Simulation summary

PaEuSr2O6 [C2/m] was studied in r²SCAN, where its sizes of spin moments (with spin-orbit coupling, Eu) equals 5.91 μB and its net spin moment (with spin-orbit coupling) equals 5.98 μB per formula unit.
RhNbSi [Pnma] was studied in r2SCAN + SOC (remark: The undoped crystal's own electrons and holes change the coefficient by 10 μV/K or more up to 10²¹ per cm³ at 300 K, up to 10²¹ at 600 K and up to 10²¹ at 900 K, and the second set's often at heavier doping and lower temperature too. Those values hang on the overlap, and on giving electrons and holes the same relaxation time. HSE06 gives these bands no gap), where its undoped conductivity over relaxation time (a, 300 K) equals 52 ×10¹⁸ per Ω m s, its undoped conductivity over relaxation time (a, 600 K) equals 54 ×10¹⁸ per Ω m s, its undoped conductivity over relaxation time (a, 900 K) equals 57 ×10¹⁸ per Ω m s, its undoped conductivity over relaxation time (b, 300 K) equals 73 ×10¹⁸ per Ω m s, its undoped conductivity over relaxation time (b, 600 K) equals 76 ×10¹⁸ per Ω m s and its undoped conductivity over relaxation time (b, 900 K) equals 82 ×10¹⁸ per Ω m s.